Simulation summary

triclinic HfSe2Br2 in P-1; PET-OMAD-S+D3(BJ) (machine-learned potential); volume of the unit cell (10 atoms) 248.8 Å³
tetragonal Ba3InS4Cl in I4/mcm; PBE0; unit-cell volume (Z = 4) 1020 Å³
tetragonal SnSi4Ge5 in I-4m2; PET-OMAD-S (machine-learned potential); unit cell volume 450.4 Å³; number of formula units Z 2
HgSiTe3 in C2/m; r2SCAN+rVV10; unit cell volume (20 atoms) 662.8 Å³
Li2LaMg in Cmcm; r2SCAN; volume of the unit cell (Z = 4) 423.5 Å³; volume per atom 26.47 Å³
monoclinic Sc-Zr compound Sc2Zr in C2/m; r2SCAN; cell volume 291.1 Å³; number of formula units Z 4; volume per atom 24.26 Å³
orthorhombic Fe-Co-Ni compound FeCoNi3 in Cmcm; SevenNet-l3i5 (machine-learned potential); unit-cell volume (20 atoms) 216.9 Å³
tetragonal Ti-Fe-Zn compound Ti4FeZn in P4/mmm; r2SCAN; cell volume (Z = 1) 90.36 Å³
orthorhombic Mo-Mn compound MoMn in Cmmm; PET-OMat-S (machine-learned potential); volume of the unit cell 54.27 Å³; number of formula units Z 2
RbNbF6 in Fm-3m; r2SCAN; unit cell volume (Z = 4) 840.3 Å³
AgAuAl2Se4 in I-4; r2SCAN; unit cell volume 390.4 Å³; number of formula units Z 2
Ag2CdO4 in I41/a; r2SCAN; volume of the unit cell 346.2 Å³; number of formula units Z 4
rhombohedral Hf-Mo compound HfMo4 in R-3m; HSE06; unit cell volume (hexagonal axes, 15 atoms) 245.2 Å³
tetragonal Lu-Co-Zn compound Lu3Co2Zn in P4/mmm; GAM; unit cell volume 120.4 Å³; number of atoms in the cell 6
hexagonal NaIF2 in P6_3/mmc; PET-MAD-S 1.6 (machine-learned potential); cell volume (8 atoms) 163.3 Å³; volume per atom 20.42 Å³
Ba2SrCdTe4 in Cmmm; HSE06; unit cell volume (16 atoms) 627.2 Å³
Ca2MgC3P2 in P-3m1; r2SCAN; unit cell volume 287.0 Å³; number of formula units Z 2
Ca2AlNbO6 in Fm-3m; r2SCAN; cell volume V (40 atoms) 451.0 Å³
tetragonal V-Ni-Rh compound V4Ni5Rh4 in I4/m; r2SCAN; conventional cell volume 321.1 Å³; number of formula units Z 2
tetragonal magnesium indium tin antimonide (MgInSnSb) in P4mm; r2SCAN; unit cell volume (Z = 1) 103.7 Å³
cubic cesium neodymium telluride (CsNdTe2) in Fd-3m; vdW-DF-cx; unit-cell volume 2578 Å³; number of atoms in the cell 64
orthorhombic B2AsP in Pna2_1; r2SCAN; conventional cell volume 201.9 Å³; number of atoms in the cell 16
orthorhombic gold germanide (Au3Ge) in Pmmn; rMS-RPBEl; volume of the conventional unit cell 139.2 Å³; number of atoms in the cell 8; volume per atom 17.40 Å³
L21 ZrPd2Sn; LDA; cell volume (16 atoms) 275.1 Å³